Calculated properties

Task: estimate the SevenNet-0 (machine-learned potential) result for La4 O3 Sb2 (P6̄m2).
Answer: volume of the conventional unit cell 227.9 Å³ and number of formula units Z 1

Task: estimate the PET-OMat-S (machine-learned potential) result for Cu1 I1 Ni2 O6 (R3).
Answer: volume of the conventional unit cell (hexagonal axes) 332.7 Å³ and number of formula units Z 3

Q: What does HSE give for Pb1 S2 Se1 Sn2 (Cmc2₁)?
A: The volume of the conventional unit cell (24 atoms) is 677.3 Å³.

Task: estimate the optPBE-vdW result for Au1 Fe1 Ni2 (R3̄m).
Answer: volume of the conventional unit cell (hexagonal axes) 160.7 Å³ and number of atoms in the cell 12

Task: estimate the r²SCAN result for Mn1 Ni1 Te1 (F4̄3m).
Answer: volume of the conventional unit cell 214.9 Å³, number of formula units Z 4 and volume per atom 17.91 Å³

Task: estimate the r²SCAN result for scheelite TmVO₄.
Answer: volume of the conventional unit cell (24 atoms) 271.7 Å³ and volume per atom 11.32 Å³

Q: What does HSE give for Cd1 Pb4 Se3 Te2 (R3̄m)?
A: The volume of the conventional unit cell (hexagonal axes) is 898.1 Å³ and the number of formula units Z is 3.

Q: What does r2SCAN+U give for MoTeO6 (Pc)?
A: The volume of the conventional unit cell (Z = 2) is 193.3 Å³ and the volume per atom is 12.08 Å³.

Q: What does GGA-PBEsol give for NbRuGe (P-6m2)?
A: The volume of the conventional unit cell (Z = 1) is 45.29 Å³.

Q: What does HISS give for As5 B1 Ga4 (I4̄)?
A: The volume of the conventional unit cell (20 atoms) is 405.8 Å³.

Task: estimate the GGA-PBE result for C1 Mo2 N3 Nb2 (P2/m).
Answer: volume of the conventional unit cell 83.57 Å³ and number of atoms in the cell 8

Task: estimate the HSE result for Cs1 Rb3 Se1 Te1 (I2₁2₁2₁).
Answer: volume of the conventional unit cell 1193 Å³ and number of formula units Z 4

Q: What does HSE give for Ba1 Ga3 Si1 (I4mm)?
A: The volume of the conventional unit cell (10 atoms) is 219.9 Å³.

Q: What does MACE-MPA-0 (machine-learned potential) give for Bi2 O2 Se1 (Immm)?
A: The volume of the conventional unit cell is 230.3 Å³ and the number of atoms in the cell is 10.

Task: estimate the DFT-LDA result for beta-LiGaO₂.
Answer: volume of the conventional unit cell (16 atoms) 167.2 Å³

Task: estimate the MACE-MPA-0 (machine-learned potential) result for PdRuFe4 (Cmme).
Answer: volume of the conventional unit cell 316.7 Å³ and number of formula units Z 4

Q: What does GGA-PBE give for Cu1 Ga1 N2 Rb1 (P4̄m2)?
A: The volume of the conventional unit cell (5 atoms) is 91.72 Å³.

Task: estimate the r²SCAN result for Ti2FeCo3Si2 (Pn-3m).
Answer: volume of the conventional unit cell 185.0 Å³ and number of atoms in the cell 16

Task: estimate the r²SCAN result for MgCuGe (P4/nmm).
Answer: volume of the conventional unit cell 97.80 Å³ and number of formula units Z 2

Q: What does PET-MAD-S 1.6+D3(BJ) (machine-learned potential) give for cubic antiperovskite Ba₃NAs?
A: The volume of the conventional unit cell (Z = 1) is 153.2 Å³.

Q: What does HSE give for ZrTi2InB (P4/mmm)?
A: The volume of the conventional unit cell (Z = 1) is 86.51 Å³ and the volume per atom is 17.30 Å³.

Q: What does MEAM (force field) give for Co2 Fe2 Mn1 Ni7 (P4̄m2)?
A: The volume of the conventional unit cell is 135.1 Å³ and the number of atoms in the cell is 12.

Task: estimate the r²SCAN result for Ag3 Ge1 (Pm3̄m).
Answer: volume of the conventional unit cell 69.41 Å³ and number of formula units Z 1

Q: What does GGA-PBEsol give for Bi1 Cu1 In2 Sn1 (P3m1)?
A: The volume of the conventional unit cell (Z = 1) is 125.1 Å³ and the volume per atom is 25.03 Å³.

Task: estimate the PET-OMat-S (machine-learned potential) result for Al2 In2 Sr1 (Imm2).
Answer: volume of the conventional unit cell 259.8 Å³ and number of formula units Z 2

Task: estimate the BEEF-vdW result for Ag1 Pt1 Ru6 (P4/mmm).
Answer: volume of the conventional unit cell (8 atoms) 116.8 Å³ and volume per atom 14.60 Å³

Q: What does r2SCAN+rVV10 give for Cs2 I7 Tl3 (Amm2)?
A: The volume of the conventional unit cell (Z = 2) is 1096 Å³.

Q: What does r²SCAN give for Ga1 Mg2 Ni3 O8 (Imm2)?
A: The volume of the conventional unit cell is 273.8 Å³ and the number of atoms in the cell is 28.

Q: What does DFT-LDA give for Hf1 Te2 (P3̄m1)?
A: The volume of the conventional unit cell is 82.87 Å³ and the number of atoms in the cell is 3.

Q: What does GGA-PBEsol give for ordered Rb₀.₅K₀.₅AuSe₀.₅S₀.₅ (Amm2)?
A: The volume of the conventional unit cell is 353.9 Å³ and the number of atoms in the cell is 12.

Task: estimate the r2SCAN+D3(BJ) result for C₁₀H₈N₂S₂ (P2₁/c).
Answer: volume of the conventional unit cell (Z = 2) 464.2 Å³

Q: What does HSE give for Cd6 O8 Pb1 (Fm3̄m)?
A: The volume of the conventional unit cell is 835.8 Å³ and the number of atoms in the cell is 60.